DFT results

* HfZrTiNi3PdAs4 [Pm]: r²SCAN volume 16.0 Å3/atom
* FePdAu [C2/m]: r²SCAN volume 15.2 Å3/atom
* RhZrSbSe5 [C2/m]: a learned potential, on a structure that the potential relaxed and DFT didn't volume of the MLFF-optimized structure without DFT optimization 23.35 Å3/atom, E_f (MLIP energy and geometry, not DFT-relaxed) -0.831 eV per atom, machine-learned force field energy above the hull of competing phases (MLFF-optimised geometry, not optimised by DFT) 63 meV/atom
* La2Rh3Sn5 [Ibam]: r2SCAN+rVV10 (remark: the magnetic order is undecided) maximum local magnetic moment 0.24 μ_B, magnetization 0.00 T, magnitude of the spin polarisation of the Fermi-level density of states 0.00 %, ferromagnetic stabilization energy relative to the lowest competing magnetic order -1 meV per magnetic atom
* wurtzite cadmium(II) sulfide [P63mc]: B3LYP high-frequency dielectric constant ε_∞ 5.24 [experimental value: electronic permittivity 5.38]
* BeZnSi2As4 [Pc]: r²SCAN D_calc 4.42 g/cc, formation energy with respect to competing phases 14 meV/atom, cohesive energy per atom 3.53 eV per atom
* cadmium orthogermanate [I-42m]: PBEsol E_f -1.35 eV per atom
* Y2Co [C2/m]: r²SCAN E_f -0.01 eV per atom
* Ga4Bi3As [R3m]: HSE06 computed band gap 0.00 eV
* MgAg2SnS4 [P-42m], -3% (001) biaxial strain: PBEsol ΔE vs. the undeformed cell 6.701 meV/atom, mean in-plane stress (negative in compression) -1.540 GPa
* Pd5Au4Al4 [I4/m]: r²SCAN modulus of elasticity in shear 34.4 GPa, E 96.2 GPa, Poisson's ratio σ 0.40, D_calc 11.9 g/cc, bulk modulus (K) 159 GPa, universal anisotropy index A^U 0.34
* CaMgPtGa [Amm2]: r²SCAN density of electronic states at ε_F 0.38 per eV per atom